Computed values

r2SCAN and r2SCAN+rVV10 predicts that GeF2 (P212121) (remark: signs depend on the cell's orientation) has an electro-optical coefficient r63 of 6.64 pm/V, an electro-optical coefficient r52 of 3.06 pm/V and an electro-optical coefficient r41 of 2.25 pm/V.

r2SCAN+rVV10 predicts that CsK2ScCl6 (R3) has a calculated smallest direct gap of 4.68 eV.

HSE06 gives the point defect Cu_Ni (9-fold site) in Mg3TiNi4 (P4/mmm) (1 in 16) a density of states N(E) averaged over approximately E_F ± 0.4 eV of 0.421 states/eV per atom.

r2SCAN+rVV10 shifted to the HSE06 gap predicts that Tl2TiSb2Se6 (C2/m) has a real part of the refractive index for E ∥ b at 589 nm of 2.64, a 589 nm refractive index along an indicatrix axis inclined at 8° to a of 2.89 and a refractive index at 589 nm approximately along c* of 4.24.

G0W0 from HSE06 gives inverse spinel magnesium indium sulfide (Imma) (on the r2SCAN structure) a calculated E_g of 2.44 eV.

r2SCAN+rVV10 gives a-As22Sb34Se44 (remark: a learned potential made the glass; this method failed its lab check; its conductivities tend to be low) a k_AF (T = 300 K) of 0.160 W/(m·K) and a D_th at 300 K of 0.120 mm²/s.

r2SCAN+rVV10 with HSE06 band edges predicts that Hg on Ba's site in BaHgSe2 (Pmc21) (site 2a at 0 0.39 0.32) has a ZPL (e⁻ capture at q = +2) of 1.07 eV and a classical barrier for electron capture by multiphonon emission at a center of charge +2 of 0.00 eV.

r2SCAN predicts that Ca2Pd5Cu5 (Pmmm) has a L* value of 78, a CIELAB a* (+ red, − green) of 4, a CIE 1976 b* coordinate of 3 and a CIELAB chroma of 5.

r2SCAN predicts that Nb4Zn (Fmmm) (remark: metallic, and in good metals electrons carry most of the heat) has a K/G of 2.96, a longitudinal acoustic velocity of 5.29 km s⁻¹, a transverse sound velocity of 2.55 km s⁻¹, an average acoustic velocity of 2.87 km s⁻¹, a Debye temperature of 331 K and a minimum lattice thermal conductivity κ_min of 0.87 W/(m·K).

r2SCAN gives CaPd2AsP (I4/mmm) a ħω_p of 3.62 eV, a r.m.s. Fermi speed of 4.97 ×10⁵ m/s, a ρ_0 × λ of 21.0 ×10⁻¹⁶ Ω m², a plasma frequency along the direction where it is lowest of 3.17 eV, a maximum plasma energy ħω_p of 3.83 eV and a resistivity × MFP along the best axis of 18.9 ×10⁻¹⁶ Ω m².

PBEsol predicts that YInN2 (Pmn21) (remark: doubtful) has an ε_s of 12.4.

r2SCAN + SOC gives Ni5RhSe8 (F-43m) a local orbital moment on Rh for spin quantisation along the a axis of 0.020 Bohr magnetons.

rigid-ion Morse (force field) predicts that zinc oxide (ZnO) (R3m) has a min. optical phonon freq. at Γ (imag. as negative) of 72.40 cm^-1.

r2SCAN+D4 gives TiS3 (P21/m) (orbitals: S Ti) a calculated smallest direct bandgap minus fundamental bandgap of an isolated layer of 0.00 eV, a monolayer ionization potential of 5.57 eV, a vacuum level offset ΔE_vac between the two sides of an isolated layer of 0.00 eV, a calculated bandgap difference ΔE_g (isolated layer minus bulk crystal) of 0.04 eV and an areal magnetization of an isolated monolayer of 0 μB per nm².

r2SCAN+U gives MgMn4O4F6 (P1) a K/G of 2.44, a longitudinal acoustic velocity of 6.01 km s⁻¹, a transverse sound velocity of 3.09 km s⁻¹, an average acoustic velocity of 3.46 km s⁻¹, a Debye temperature of 457 K and a minimum lattice thermal conductivity κ_min of 1.3 W/(m·K).

HSE06 gives TaMoZn4 (F-43m) a calculated E_g of 0.00 eV.